DFT results

According to r²SCAN, Pd5HgP (space group P4/mmm) has a mean ε2 over 800–2500 nm (interband only, no Drude term) of 33.
According to r²SCAN+rVV10, HfHCl3 (space group Ima2) has a density-of-states mass of conduction electrons of 2.1 m_e, an effective density of states in the conduction band at 300 K of 7.5e+19 per cm³, an energy distance from the lowest conduction band to the next of 0.15 eV, a hole effective mass of 4.0 m_e, a hole density-of-states effective mass of 9.6 m_e and a N$_v$ at 300 K of 7.4e+20 per cm³.
According to r²SCAN, In1 La1 Ni2 (space group Pmma, orthorhombic) has a bulk elastic modulus of 82 GPa.
At the r²SCAN level, ordered Cd$_{0.4}$Zn$_{0.6}$S$_{0.4}$Se$_{0.6}$ (space group Imm2, orthorhombic) ([010] axis strained by -2.25%, remaining dimensions unchanged) shows a lowest optical phonon frequency at Γ (imaginary shown as negative) of 30.42 cm⁻¹, a mean high-frequency relative permittivity of 6.118 and a n$_∞$ (orientational average) of 2.473.
According to r²SCAN, Ca3Pt4In7 (space group C2/m) has a ρλ product along the least favorable axis of 28.9 ×10⁻¹⁶ Ω m².
According to HSE, Hf1 O4 W1 (space group I4$_1$/amd, tetragonal) (temperature: 300) (remark: without scattering by spins) has a lattice thermal conductivity (LTC) along the highest-LTC direction, HSE06-BTE, 300 K of 16.40 W m-1 K-1, an isotopically pure mean κ$_L$ at 300 K (HSE06, BTE) of 16.28 W m-1 K-1, a κ$_{lat}$ (a axis, 300 K, HSE06 BTE) of 16.40 W m-1 K-1, a κ$_{lat}$ along the b axis at 300 K from the phonon Boltzmann equation in HSE06 of 16.40 W m-1 K-1 and a c-axis lattice thermal conductivity at 300 K from the Boltzmann transport equation with HSE06 of 15.86 W m-1 K-1.
At the r²SCAN+rVV10 level, Tl3CeNp3S8 (space group R-3m) shows a density of states at the Fermi level with spin-orbit coupling of 0.78 per eV per atom.
According to r²SCAN+rVV10, the (001) surface plane of La1 Na2 S4 Sb1 (space group C2, monoclinic) has a surface energy σ of 0.45 J/m^2.
According to r²SCAN+U, Ba1 Ce1 Cl1 O2 (space group P4mm, tetragonal) has a density-of-states mass of conduction electrons of 0.42 m_e, an effective density of states in the conduction band at 300 K of 6.8e+18 per cm³, a gap to the next-higher conduction band in the same spin channel of 1.17 eV, a separation between the spin-up and spin-down conduction band minima of 0.12 eV, a hole density-of-states effective mass of 25 m_e and a N$_v$ at 300 K of 3.2e+21 per cm³.
At the r²SCAN level, Cu1 Ga1 Hg2 S1 Te3 (space group Cm, monoclinic) (ε$_{biax}$ = +1.2% in the (001) plane) shows an average volume per atom of 29.0 Å³ per atom.
According to HSE, Mg1 O8 V3 (space group P2$_1$/c, monoclinic) has a maximum absolute local magnetic moment on V (atomic-sphere integration) of 0.71 μ_B and a maximum absolute local magnetic moment on O (atomic-sphere integration) of 0.10 μ_B.
According to r²SCAN+rVV10, Au1 La1 Mg1 Te3 (space group P2$_1$/m, monoclinic) has a magnitude of the Mg quadrupole coupling constant of 1.02 MHz and a Mg NQR frequency ν$_{NQR}$ (highest line) of 0.290 MHz.